DFT results

At the r2SCAN (on a learned potential's structures, which DFT didn't relax again where its forces were small, with any size correction from that potential's own relaxations) level, Sc2(CN2)3 (space group R-3c, No. 167) shows a lowest energy barrier for long-range migration of interstitial Cu of 1.323 eV.